DFT results

formula & space group & case & theory & computed band gap [eV] \\
\hline
CoFeIn$_2$AlO$_7$ & P6$_3$mc, hexagonal & - & r²SCAN+U & 1.54 \\
RaSrBr$_4$ & R$\bar{3}$m, rhombohedral & +2% equibiaxial strain in (0001) & LDA+SOC & 3.65 \\